Calculated properties

We ran PET-OMat-S (machine-learned potential) on AgAl<sub>3</sub>CuNiZr<sub>3</sub> in P-6, No. 174 and found that its lowest zone-center optical phonon frequency (negative if imaginary) is 120.0 cm⁻¹.
When Au<sub>5</sub>W in Cmmm, No. 65 is calculated with r2SCAN meta-GGA, the lowest zone-center optical phonon frequency (negative if imaginary) is 53.11 cm⁻¹.
When Ni5AlAs in P4/mmm is calculated with PET-OMat-S (machine-learned potential), the lowest zone-center optical phonon frequency (negative if imaginary) is 151.9 cm⁻¹.
When hafnium silicon selenide (HfSiSe) in P4/nmm, No. 129 is calculated with DFT (PBEsol), the lowest zone-center optical phonon frequency (negative if imaginary) is 96.59 cm⁻¹.
When Br<sub>2</sub>PSbSr<sub>4</sub> in I-4m2, No. 119 (pressurized to 1 GPa) is calculated with DFT (PBEsol), the lowest zone-center optical phonon frequency (negative if imaginary) is 46.46 cm⁻¹.
When Ge3Si in Pmma (-1.5% biaxial strain in the (010) plane) is calculated with GFN1-xTB (tight binding), the lowest zone-center optical phonon frequency (negative if imaginary) is 50.97 cm⁻¹.
We ran r2SCAN meta-GGA on K<sub>5</sub>NaO<sub>2</sub>Po in P4/mmm, No. 123 and found that its lowest zone-center optical phonon frequency (negative if imaginary) is 69.06 cm⁻¹.
We ran DFT (PBEsol) on FeNaO<sub>3</sub> in R-3, No. 148 and found that its lowest zone-center optical phonon frequency (negative if imaginary) is 182.9 cm⁻¹.